1. InGaS3 [R3m]: r2SCAN+rVV10 unit cell volume (hexagonal axes, Z = 3) 308.7 Å³, volume per atom 20.58 Å³
2. Nb2Se [P4/nmm]: r2SCAN+D3(BJ) unit cell volume 112.4 Å³, number of formula units Z 2
3. WMoO5 [I4mm]: vdW-DF-cx unit cell volume (Z = 2) 245.2 Å³
4. CaOF [C2/m]: r2SCAN+D3(BJ) unit cell volume (12 atoms) 154.9 Å³
5. hafnium titanate (HfTiO4) [I4_1md]: CHGNet 0.3.0 (machine-learned potential) unit cell volume 280.7 Å³, number of atoms in the cell 24, volume per atom 11.70 Å³
6. Pd3Fe [P4/mmm]: PBEsol unit cell volume 55.96 Å³, number of formula units Z 1
7. ZrLaTlO4 [P4/nmm]: r2SCAN+rVV10 unit cell volume 223.4 Å³, number of formula units Z 2
8. indium zinc sulfide (ZnIn2S4) [R3m]: rVV10 unit cell volume (hexagonal axes, Z = 6) 998.8 Å³